Calculated properties

compound	space group	case	functional	result	experiment
HgMnBr4	R-3m	-	r2SCAN+rVV10	mass per unit volume 5.68 g cm⁻³; decomposition energy ΔE$_d$ (compound minus competing phases) 17 meV atom⁻¹; cohesive energy of the solid 2.55 eV atom⁻¹	-
KFeF$_3$	I4/mcm	-	r²SCAN	mass per unit volume 3.64 g cm⁻³; decomposition energy ΔE$_d$ (compound minus competing phases) 10 meV atom⁻¹; cohesive energy of the solid 4.32 eV atom⁻¹	-
Heusler Au$_2$ZrIn	Fm-3m	-	r2SCAN+rVV10	mass per unit volume 13.02 g cm⁻³; decomposition energy ΔE$_d$ (compound minus competing phases) 16 meV atom⁻¹; cohesive energy of the solid 4.59 eV atom⁻¹; N(E$_F$) 0.30 per eV per atom	-
Ca2YN2	P-3m1	-	optB86b-vdW	mass per unit volume 3.36 g cm⁻³; decomposition energy ΔE$_d$ (compound minus competing phases) 12 meV atom⁻¹; N(E$_F$) 0.17 per eV per atom	-
RbLa$_2$Ti$_2$NbO$_{10}$	P4mm	-	r²SCAN	mass per unit volume 5.21 g cm⁻³; decomposition energy ΔE$_d$ (compound minus competing phases) 16 meV atom⁻¹; cohesive energy of the solid 6.64 eV atom⁻¹	-
Sr3PbSe	P4/mmm	-	r2SCAN+rVV10	mass per unit volume 4.95 g cm⁻³; cohesive energy of the solid 3.47 eV atom⁻¹	-
La$_2$AuRuO$_6$	Pnnm	-	r²SCAN	mass per unit volume 7.35 g cm⁻³; decomposition energy ΔE$_d$ (compound minus competing phases) 137 meV atom⁻¹; cohesive energy of the solid 5.68 eV atom⁻¹	-
CsICl$_2$	Pnnm	-	r2SCAN+rVV10	mass per unit volume 3.69 g cm⁻³; decomposition energy ΔE$_d$ (compound minus competing phases) 22 meV atom⁻¹; cohesive energy of the solid 2.58 eV atom⁻¹	CsICl2 (R-3m): density = 3.86 g/cm³
HfOI	Pmmn	-	r2SCAN+rVV10	mass per unit volume 7.70 g cm⁻³; decomposition energy ΔE$_d$ (compound minus competing phases) 279 meV atom⁻¹; cohesive energy of the solid 5.76 eV atom⁻¹; N(E$_F$) 0.30 per eV per atom	-
ThCu$_2$	P6/mmm	-	r²SCAN	mass per unit volume 10.36 g cm⁻³; cohesive energy of the solid 4.76 eV atom⁻¹; N(E$_F$) 0.61 per eV per atom	-
KAuTe$_2$	Pmmm	-	r²SCAN	mass per unit volume 5.54 g cm⁻³; decomposition energy ΔE$_d$ (compound minus competing phases) 55 meV atom⁻¹; cohesive energy of the solid 2.76 eV atom⁻¹; N(E$_F$) 0.23 per eV per atom	-
RbClO4	Pnma	-	r2SCAN+rVV10	mass per unit volume 3.22 g cm⁻³; decomposition energy ΔE$_d$ (compound minus competing phases) 0 meV atom⁻¹; cohesive energy of the solid 3.06 eV atom⁻¹	density = 3.014 g/cm³ (orthorhombic, single crystal)
Gd2TeS2	P-3m1	-	r2SCAN+D3	mass per unit volume 6.27 g cm⁻³; decomposition energy ΔE$_d$ (compound minus competing phases) 1 meV atom⁻¹	-
V2CrRuP4	Cmce	-	r²SCAN	mass per unit volume 5.69 g cm⁻³; decomposition energy ΔE$_d$ (compound minus competing phases) 92 meV atom⁻¹; cohesive energy of the solid 4.77 eV atom⁻¹; N(E$_F$) 0.51 per eV per atom	-
P3N3Br10	Cm	-	r2SCAN+rVV10	mass per unit volume 3.19 g cm⁻³; decomposition energy ΔE$_d$ (compound minus competing phases) 84 meV atom⁻¹; cohesive energy of the solid 2.75 eV atom⁻¹	-
Tl$_2$O$_3$	Fdd2	nonmagnetic calculation	r²SCAN	mass per unit volume 10.53 g cm⁻³; cohesive energy of the solid 3.23 eV atom⁻¹	Tl2O3 (Ia-3): density = 10.2 g/cm³, cohesive energy = 3.12 eV per atom (heats of formation)
Li$_2$FeInO$_4$	I-4m2	-	r2SCAN+U	mass per unit volume 5.16 g cm⁻³; decomposition energy ΔE$_d$ (compound minus competing phases) 29 meV atom⁻¹	-
NaLiSn$_2$S$_5$	C222$_1$	-	r²SCAN	mass per unit volume 3.04 g cm⁻³; decomposition energy ΔE$_d$ (compound minus competing phases) 46 meV atom⁻¹; cohesive energy of the solid 3.47 eV atom⁻¹	-
Y2O2Se	P-3m1	-	r²SCAN	mass per unit volume 5.54 g cm⁻³; decomposition energy ΔE$_d$ (compound minus competing phases) -86 meV atom⁻¹; cohesive energy of the solid 6.70 eV atom⁻¹	-
KCrF$_4$	Cmc2$_1$	-	GGA-PBE	mass per unit volume 3.01 g cm⁻³; decomposition energy ΔE$_d$ (compound minus competing phases) -18 meV atom⁻¹; cohesive energy of the solid 4.37 eV atom⁻¹	-
chalcopyrite CdSiP$_2$	-	-	r2SCAN+rVV10	mass per unit volume 4.00 g cm⁻³; decomposition energy ΔE$_d$ (compound minus competing phases) -121 meV atom⁻¹; cohesive energy of the solid 3.60 eV atom⁻¹	density = 4 g/cm³ (chalcopyrite)
Sb2O2(CO3)	Cc	-	r2SCAN+rVV10	mass per unit volume 4.70 g cm⁻³; decomposition energy ΔE$_d$ (compound minus competing phases) 61 meV atom⁻¹	-
CuCrO4	Cmcm	-	r²SCAN	mass per unit volume 4.28 g cm⁻³; cohesive energy of the solid 4.56 eV atom⁻¹	-
La$_4$Cr$_4$O$_{11}$	Pm	-	r2SCAN+U	mass per unit volume 6.62 g cm⁻³; decomposition energy ΔE$_d$ (compound minus competing phases) 64 meV atom⁻¹	-